Calculated properties

When FrAuI2Cl in I4/mmm is calculated with HISS, the theoretical band-gap energy is 1.5 eV.
When Gd(CN2)Cl in P21/m is calculated with HSE, the theoretical band-gap energy is 4.6 eV.
When Cd8Cu3Pt in Pm-3m is calculated with HISS, the theoretical band-gap energy is 0.0 eV.
We ran PBE0 on Al3GaN5Y in Imm2 ((100) in-plane biaxial strain of +0.5%) and found that its theoretical band-gap energy is 3.9 eV.